Compound	Symmetry	Theory	Result
zinc-blende GaP	F-43m	CHGNet 0.3.0 (machine-learned potential)	unit-cell volume (Z = 4) 166.6 Å³; volume per atom 20.82 Å³
Li2HgCl3I	P1, triclinic	DFT (LDA)	volume of the unit cell (Z = 1) 177.1 Å³; volume per atom 25.30 Å³
Zr2Se	P6_3/mmc, hexagonal	revTPSS	cell volume 129.0 Å³; number of formula units Z 2
Si5C	P3m1, trigonal	vdW-DF2	volume of the conventional unit cell (6 atoms) 107.1 Å³
LaLuTa2N4O2	Fmm2, orthorhombic	DFT (PBEsol)	volume of the unit cell 496.1 Å³; number of formula units Z 4
Ca4PdO6	R-3c, rhombohedral	DFT (r2SCAN)	unit cell volume (hexagonal axes, Z = 6) 834.2 Å³
ScPd2Zn3	P4mm, tetragonal	DFT (r2SCAN)	cell volume V 92.17 Å³; number of formula units Z 1
grossite (CaAl4O7)	-	revPBE	volume of the unit cell 626.4 Å³; number of formula units Z 4; volume per atom 13.05 Å³